- Ti3Sn (Cmcm): r2SCAN meta-GGA magnetic moment 0.00 μB per formula unit
- alpha-molybdenum trichloride: HSE06@PBE magnetic moment 0.00 μB per formula unit
- BiIn₄Te₃ (I4/mmm): r²SCAN+rVV10 magnetic moment 0.00 μB per formula unit
- NiScRhO₅ (P2₁/c): HSE06 hybrid DFT magnetic moment 0.00 μB per formula unit